DFT results

When VTe3 (Cmcm) (at 0.5 GPa) is calculated with r2SCAN+D3(BJ), the maximum distance from V to its first-shell neighbors is 2.909 angstrom and the relative volume change is -1.198 %.